First-principles data

Within r²SCAN, the 193Ir Mössbauer parameters of Y$_2$IrPt$_3$Si$_4$ (No. 115) is found to have an Ir isomer shift relative to Ir metal of -0.34 mm/s. The 193Ir Mössbauer parameters of LaIr$_3$Al$_2$ (No. 191) was studied in r²SCAN, where its Ir isomer shift relative to Ir metal equals 0.30 mm/s.